Simulation summary

* monoclinic CuBSeS in Cc, vacancy on the sulfur sublattice (V_S): r²SCAN with HSE06 band edges luminescence band width at 300 K for capture of a hole by the defect with charge -1 0.27 eV
* monoclinic La2Ti2SiO9 in C2/m, aluminum replacing silicon (Al_Si): r²SCAN with HSE06 band edges emission FWHM at 300 K for electron capture in charge state 0 0.75 eV